Simulation summary

Compound & Space group & Functional & Remark & Total magnetic moment [μB per formula unit] \\
\hline
Mg4 Mn1 N6 Nb1 & C2, monoclinic & r²SCAN & - & 2.14 \\
Cu3Au-type Ni3Pt & - & BLYP & - & 2.28 \\
Ag4 Se8 Sn3 & P4_132, cubic & r2SCAN+rVV10 & - & 0.00 \\
Ag2 Au2 Sn1 & R-3m, rhombohedral & r2SCAN+rVV10 & - & 0.00 \\
Co3 Fe3 Ni5 Pt1 & Pm, monoclinic & PBEsol & another spin order may be lower & 16.28 \\
Al1 Cr4 Cu1 S8 & F-43m, cubic & PBEsol & other calculations of this phase find no net moment & 11.97 \\
Cr1 Pd7 Si1 & P4/nmm, tetragonal & r²SCAN & - & 0.00 \\
Ca1 La1 O7 V3 & P2_1, monoclinic & PBE+U & another spin order may be lower & 6.0 \\